{"compound": "tetragonal Sr4SbAsO", "space_group": "#107", "system": "Li atom occupying a Sr lattice site, 4b lattice site, (x, y, z) = (0, 0.5, 0.16), growth limit where this defect forms most easily", "method": "r²SCAN+rVV10 with HSE06 band edges", "remark": "further charges may be stable", "formation energy E_f of the defect with charge 0 for a Fermi level at the top of the valence band [eV]": 1.18, "formation energy E_f of the defect with charge -1 for a Fermi level at the top of the valence band [eV]": 1.33}
{"compound": "orthorhombic GaAlO3", "space_group": "#33", "system": "antisite Al on the Ga sublattice, 4a site at x = 0.18, y = 0.84, z = 0.19, growth conditions giving the lowest defect formation energy", "method": "r²SCAN with HSE06 band edges", "remark": "Its formation energy is below zero at every Fermi level, so either the crystal takes up this defect in bulk, or a competing phase that would limit it isn't listed", "formation energy E_f of the defect with charge 0 for a Fermi level at the top of the valence band [eV]": -0.16}
{"compound": "scheelite-type SrMoO4", "space_group": "#88", "system": "C atom occupying an O lattice site, under the most favorable growth conditions for the defect", "method": "r²SCAN with HSE06 band edges", "remark": "further charges may be stable", "formation energy E_f of the defect with charge +3 for a Fermi level at the top of the valence band [eV]": -3.81, "formation energy E_f of the defect with charge +2 for a Fermi level at the top of the valence band [eV]": -1.57, "formation energy E_f of the defect with charge +1 for a Fermi level at the top of the valence band [eV]": 1.36, "formation energy E_f of the defect with charge 0 for a Fermi level at the top of the valence band [eV]": 4.56, "formation energy E_f of the defect with charge -1 for a Fermi level at the top of the valence band [eV]": 8.28}
{"compound": "Na2Ta4O11", "space_group": "R-3c", "system": "N on O's site, site 18e at 0.75 0 0.25, in the growth that favours it most", "method": "r²SCAN with HSE06 band edges", "remark": "further charges may be stable", "formation energy E_f of the defect with charge +3 for a Fermi level at the top of the valence band [eV]": -3.29, "formation energy E_f of the defect with charge +2 for a Fermi level at the top of the valence band [eV]": -2.09, "formation energy E_f of the defect with charge +1 for a Fermi level at the top of the valence band [eV]": 0.06, "formation energy E_f of the defect with charge 0 for a Fermi level at the top of the valence band [eV]": 2.35, "formation energy E_f of the defect with charge -1 for a Fermi level at the top of the valence band [eV]": 4.37}
{"compound": "delafossite CuScO2", "space_group": "#166", "system": "Mg atom occupying a Cu lattice site, under the most favorable growth conditions for the defect", "method": "r²SCAN with HSE06 band edges", "formation energy E_f of the defect with charge +1 for a Fermi level at the top of the valence band [eV]": 1.01, "formation energy E_f of the defect with charge 0 for a Fermi level at the top of the valence band [eV]": 3.59, "formation energy E_f of the defect with charge -1 for a Fermi level at the top of the valence band [eV]": 6.41}
{"compound": "Ge4Te3Se", "space_group": "R3m", "system": "Tb on Ge's site, site 9b at 0.16 0.84 0.33, in the growth that favours it most", "method": "r²SCAN+rVV10 with HSE06 band edges", "formation energy E_f of the defect with charge +1 for a Fermi level at the top of the valence band [eV]": 0.55, "formation energy E_f of the defect with charge 0 for a Fermi level at the top of the valence band [eV]": 1.03, "formation energy E_f of the defect with charge -1 for a Fermi level at the top of the valence band [eV]": 1.78}
{"compound": "tetragonal ordered AlAs0.5P0.5", "space_group": "#115", "system": "Si atom occupying an Al lattice site, under the most favorable growth conditions for the defect", "method": "r²SCAN with HSE06 band edges", "formation energy E_f of the defect with charge +1 for a Fermi level at the top of the valence band [eV]": -0.90, "formation energy E_f of the defect with charge 0 for a Fermi level at the top of the valence band [eV]": 0.98}
{"compound": "hexagonal ordered W0.5Mo0.5Se2", "space_group": "#187", "system": "H interstitial, under the most favorable growth conditions for the defect", "method": "r²SCAN+rVV10 with HSE06 band edges", "remark": "further charges may be stable", "formation energy E_f of the defect with charge +1 for a Fermi level at the top of the valence band [eV]": 0.90, "formation energy E_f of the defect with charge -1 for a Fermi level at the top of the valence band [eV]": 3.55}
{"compound": "tetragonal ThNBr", "space_group": "#129", "system": "native Th interstitial, under the most favorable growth conditions for the defect", "method": "r²SCAN+rVV10 with HSE06 band edges", "formation energy E_f of the defect with charge +4 for a Fermi level at the top of the valence band [eV]": -1.19, "formation energy E_f of the defect with charge +3 for a Fermi level at the top of the valence band [eV]": 0.10, "formation energy E_f of the defect with charge +2 for a Fermi level at the top of the valence band [eV]": 3.06, "formation energy E_f of the defect with charge +1 for a Fermi level at the top of the valence band [eV]": 4.65, "formation energy E_f of the defect with charge 0 for a Fermi level at the top of the valence band [eV]": 7.28, "formation energy E_f of the defect with charge -1 for a Fermi level at the top of the valence band [eV]": 10.28}
{"compound": "tetragonal SnO", "system": "native Sn interstitial, under the most favorable growth conditions for the defect", "method": "r²SCAN+rVV10 with HSE06 band edges", "remark": "further charges may be stable", "formation energy E_f of the defect with charge +2 for a Fermi level at the top of the valence band [eV]": 4.12, "formation energy E_f of the defect with charge +1 for a Fermi level at the top of the valence band [eV]": 4.22}
{"compound": "triclinic Y3CuO6", "space_group": "#2", "system": "Mg atom occupying an Y lattice site, Wyckoff position 2i (0.39, 0.47, 0.73), chemical potentials set by the decomposition products", "method": "r²SCAN with HSE06 band edges", "remark": "further charges may be stable", "formation energy E_f of the defect with charge +1 for a Fermi level at the top of the valence band [eV]": 0.29, "formation energy E_f of the defect with charge 0 for a Fermi level at the top of the valence band [eV]": 1.45, "formation energy E_f of the defect with charge -1 for a Fermi level at the top of the valence band [eV]": 2.52}
{"compound": "21R-SiC", "space_group": "#160", "system": "As atom occupying a Si lattice site, 3a site at x = 0, y = 0, z = 0.62, growth conditions giving the lowest defect formation energy", "method": "r²SCAN with HSE06 band edges", "formation energy E_f of the defect with charge +1 for a Fermi level at the top of the valence band [eV]": 0.12, "formation energy E_f of the defect with charge 0 for a Fermi level at the top of the valence band [eV]": 2.79}
{"compound": "ZrMo2O8", "space_group": "C2/m", "system": "Al on Zr's site, in the growth that favours it most", "method": "r²SCAN+rVV10 with HSE06 band edges", "remark": "further charges may be stable", "formation energy E_f of the defect with charge +1 for a Fermi level at the top of the valence band [eV]": 1.37, "formation energy E_f of the defect with charge -1 for a Fermi level at the top of the valence band [eV]": 3.16}
{"compound": "tetragonal ZnCN2", "space_group": "#122", "system": "native N interstitial, reservoirs: phases into which the host would decompose", "method": "r²SCAN with HSE06 band edges", "formation energy E_f of the defect with charge +1 for a Fermi level at the top of the valence band [eV]": 1.24, "formation energy E_f of the defect with charge 0 for a Fermi level at the top of the valence band [eV]": 4.00, "formation energy E_f of the defect with charge -1 for a Fermi level at the top of the valence band [eV]": 6.13, "formation energy E_f of the defect with charge -2 for a Fermi level at the top of the valence band [eV]": 9.72, "formation energy E_f of the defect with charge -3 for a Fermi level at the top of the valence band [eV]": 13.06}
{"compound": "monoclinic Mg5CdO6", "space_group": "#12", "system": "Cl atom occupying an O lattice site, Wyckoff 8j, (x, y, z) = (0.24, 0.18, 0.24), defect E_f minimized over growth conditions", "method": "r²SCAN with HSE06 band edges", "formation energy E_f of the defect with charge +1 for a Fermi level at the top of the valence band [eV]": 0.62, "formation energy E_f of the defect with charge 0 for a Fermi level at the top of the valence band [eV]": 5.15}
{"compound": "tetragonal ordered Sn0.5Ge0.5O2", "space_group": "#109", "system": "Cl atom occupying an O lattice site, 8b lattice site, (x, y, z) = (0, 0.19, 0.73), growth limit where this defect forms most easily", "method": "r²SCAN with HSE06 band edges", "remark": "further charges may be stable", "formation energy E_f of the defect with charge 0 for a Fermi level at the top of the valence band [eV]": 3.00}
{"compound": "TaI2Cl2", "space_group": "Immm", "system": "O on Cl's site, in equilibrium with the phases into which the crystal would decompose", "method": "r²SCAN+rVV10 with HSE06 band edges", "formation energy E_f of the defect with charge +1 for a Fermi level at the top of the valence band [eV]": 1.34, "formation energy E_f of the defect with charge 0 for a Fermi level at the top of the valence band [eV]": 1.87, "formation energy E_f of the defect with charge -1 for a Fermi level at the top of the valence band [eV]": 3.05}
{"compound": "Sr3Al2As4", "space_group": "C2/c", "system": "Cr on Al's site, in the growth that favours it most", "method": "r²SCAN+rVV10 with HSE06 band edges", "remark": "further charges may be stable", "formation energy E_f of the defect with charge +2 for a Fermi level at the top of the valence band [eV]": 0.87, "formation energy E_f of the defect with charge +1 for a Fermi level at the top of the valence band [eV]": 0.35, "formation energy E_f of the defect with charge 0 for a Fermi level at the top of the valence band [eV]": 0.66, "formation energy E_f of the defect with charge -1 for a Fermi level at the top of the valence band [eV]": 1.35, "formation energy E_f of the defect with charge -2 for a Fermi level at the top of the valence band [eV]": 2.58, "formation energy E_f of the defect with charge -3 for a Fermi level at the top of the valence band [eV]": 5.00}
{"compound": "kesterite Cu2ZnSnSe4", "space_group": "#82", "system": "Sn vacancy, under the most favorable growth conditions for the defect", "method": "r²SCAN with HSE06 band edges", "formation energy E_f of the defect with charge -4 for a Fermi level at the top of the valence band [eV]": 6.50}
{"compound": "breyite (CaSiO3)", "system": "N atom occupying an O lattice site, Wyckoff 2i, x = 0.45, y = 0.69, z = 0.86, growth conditions giving the defect its lowest formation energy", "method": "r²SCAN with HSE06 band edges", "formation energy E_f of the defect with charge +3 for a Fermi level at the top of the valence band [eV]": 0.63, "formation energy E_f of the defect with charge +2 for a Fermi level at the top of the valence band [eV]": 0.10, "formation energy E_f of the defect with charge +1 for a Fermi level at the top of the valence band [eV]": 0.88, "formation energy E_f of the defect with charge 0 for a Fermi level at the top of the valence band [eV]": 2.20, "formation energy E_f of the defect with charge -1 for a Fermi level at the top of the valence band [eV]": 4.73}
{"compound": "monoclinic YTa3N6", "space_group": "#11", "system": "N vacancy, Wyckoff 2e, x = 0.47, y = 0.25, z = 0.1, equilibrated with the competing phases the compound would decompose into", "method": "r²SCAN with HSE06 band edges", "remark": "further charges may be stable", "formation energy E_f of the defect with charge +3 for a Fermi level at the top of the valence band [eV]": -3.53, "formation energy E_f of the defect with charge +2 for a Fermi level at the top of the valence band [eV]": -2.24, "formation energy E_f of the defect with charge +1 for a Fermi level at the top of the valence band [eV]": -0.95, "formation energy E_f of the defect with charge 0 for a Fermi level at the top of the valence band [eV]": 0.34}
{"compound": "marcasite-type RuSb2", "system": "H interstitial, under the most favorable growth conditions for the defect", "method": "r²SCAN with HSE06 band edges", "remark": "further charges may be stable", "formation energy E_f of the defect with charge +1 for a Fermi level at the top of the valence band [eV]": 0.81}
{"compound": "orthorhombic Ra2B5O9I", "space_group": "#34", "system": "B vacancy, growth environment most conducive to this defect, lattice site 4c (0.26, 0.99, 0.13)", "method": "r²SCAN with HSE06 band edges", "remark": "further charges may be stable", "formation energy E_f of the defect with charge -3 for a Fermi level at the top of the valence band [eV]": 13.84}
{"compound": "orthorhombic KBi2CuS4", "space_group": "#36", "system": "antisite K on the Bi sublattice, 4a site at x = 0, y = 0.38, z = 0.83, growth conditions giving the lowest defect formation energy", "method": "r²SCAN with HSE06 band edges", "remark": "further charges may be stable", "formation energy E_f of the defect with charge -1 for a Fermi level at the top of the valence band [eV]": 2.20, "formation energy E_f of the defect with charge -2 for a Fermi level at the top of the valence band [eV]": 2.54}